Simulation summary

Calculations on tetragonal TaMoN(001) on a tetragonal ZnGeP2(110) substrate with r²SCAN+rVV10 yield a d_min (film–substrate) of 2.67 Å and an interfacial dipole energy of -2.74 eV.
With LAK, we obtain for tetragonal VMnCd intermetallic [I4mm] (remark: doubtful: it includes the strain energy of another functional's geometry) an enthalpy of formation of 0.51 eV per atom.